Crystal & Space group & System & Theory & Result \\
\hline
stibivanite-2O (VSb$_{2}$O$_{5}$) & - & at 600 K & r2SCAN+U & κ$_{lat}$ 1.5 W/mK; k$_{L}$ (no isotope scattering) 1.5 W/mK; κ$_{L}$ at 100 nm grain size 1.3 W/mK; lattice thermal diffusivity α$_{L}$ 0.58 mm²/s; volumetric specific heat at constant volume 2.54 MJ/(m³ K); heat-capacity-weighted phonon–phonon linewidth in per cent of frequency 5.5 \\
tetragonal ordered Hg$_{0.5}$Cd$_{0.5}$Se & P$\bar{4}$m2 & at 300 K & r2SCAN+rVV10 & κ$_{lat}$ 0.72 W/mK; k$_{L}$ (no isotope scattering) 0.72 W/mK; κ$_{L}$ at 100 nm grain size 0.64 W/mK; lattice thermal diffusivity α$_{L}$ 0.51 mm²/s; volumetric specific heat at constant volume 1.40 MJ/(m³ K); heat-capacity-weighted phonon–phonon linewidth in per cent of frequency 6.1 \\
InSbS & C2/m & at 600 K & r2SCAN+rVV10 & κ$_{lat}$ 2.1 W/mK; k$_{L}$ (no isotope scattering) 2.1 W/mK; κ$_{L}$ at 100 nm grain size 1.6 W/mK; lattice thermal diffusivity α$_{L}$ 1.5 mm²/s; volumetric specific heat at constant volume 1.39 MJ/(m³ K); heat-capacity-weighted phonon–phonon linewidth in per cent of frequency 3.2 \\
CoSb2O6 & P-31m & at 300 K & r2SCAN+U & lattice thermal conductivity along the a axis 14 W/mK; LTC along the b-axis 14 W/mK; lattice thermal conductivity along the c axis 9.3 W/mK \\